optB86b-vdW run on TiIr [Cmmm] finished: enthalpy of formation = -0.9 eV atom⁻¹
r2SCAN meta-GGA run on Ti4Ni15Sb [P4/mmm] finished: ħω_p = 1.81 eV, rms Fermi velocity ⟨v_F²⟩^(1/2) = 2.06 ×10⁵ m/s, electrical resistivity times electron MFP = 38.0 ×10⁻¹⁶ Ω m², minimum plasma frequency = 0.50 eV, ħω_p (max) = 2.19 eV, ρλ product along the best axis = 26.2 ×10⁻¹⁶ Ω m²
r2SCAN+rVV10 run on IrO2(110) covered by CuAu(101) finished: interface separation energy = 1.92 J m⁻², work of adhesion (capped at twice the metal surface energy) = 1.92 J m⁻², Young contact angle θ_Y = 69 deg, interfacial spacing d = 1.57 Å
r2SCAN meta-GGA run on MgP4 [P21/c] finished: lowest Γ-point phonon frequency excluding acoustic modes (imaginary reported as negative) = 127.0 cm^-1, lattice thermal conductivity (κ_xx + κ_yy + κ_zz)/3 at 300 K = 7.852 W m⁻¹ K⁻¹, lattice thermal conductivity (κ_xx + κ_yy + κ_zz)/3 at 300 K with one isotope per element = 7.921 W m⁻¹ K⁻¹
r2SCAN meta-GGA run on LaPd4GaAl2 [R-3m] finished: resistivity–mean free path product along the worst axis = 25.5 ×10⁻¹⁶ Ω m²
r2SCAN+rVV10 run on RbSrScCl6 [P-31c] finished: formation energy relative to the convex hull = 51 meV atom⁻¹, E_coh = 4.24 eV atom⁻¹, volumetric mass density = 2.48 g cm⁻³
r2SCAN meta-GGA run on Ca3NiPt8 [R-3m] finished: electric field gradient V_zz at Ni = 0.34 ×10²¹ V/m², Ni quadrupolar asymmetry parameter η_Q = 0.00, Ni quadrupolar coupling constant C_Q (absolute value) = 1.34 MHz, highest nuclear quadrupole resonance frequency of nickel = 0.668 MHz
r2SCAN meta-GGA run on Na2MgSiO4 [Pna2_1] finished: enthalpy of formation = -2.7 eV atom⁻¹
r2SCAN+rVV10 run on BaSr3Sb2O [I4mm] finished: B_0 = 42 GPa
r2SCAN+rVV10 run on h-BN [P6_3/mmc] finished: thermal expansion coefficient along the a axis at 300 K = -2.5 ppm/K, coefficient of linear thermal expansion (CLTE) parallel to b at 300 K = -2.5 ppm/K, coefficient of thermal expansion (CTE) in the c direction at 300 K = 33.0 ppm/K; vs lab value: linear thermal expansion coefficient = -2.8 10⁻⁶/K (hexagonal, graphite-like, in the basal plane, 293 K), linear thermal expansion coefficient = 40.5 10⁻⁶/K (hexagonal, along c, 293 K)
r2SCAN meta-GGA run on BaAg4Al [P-6m2] finished: wavelength of the reflectance dip = 460 nm, R at the reflectance dip = 42 %
r2SCAN meta-GGA run on Sc4PdAg2Ga [R-3m] finished: electric field gradient V_zz at Pd = -0.73 ×10²¹ V/m², Pd quadrupolar asymmetry parameter η_Q = 0.00, Pd quadrupolar coupling constant C_Q (absolute value) = 11.7 MHz, highest nuclear quadrupole resonance frequency of palladium = 3.51 MHz, electric field gradient V_zz at Ag = 0.09 ×10²¹ V/m², Ag quadrupolar asymmetry parameter η_Q = 0.00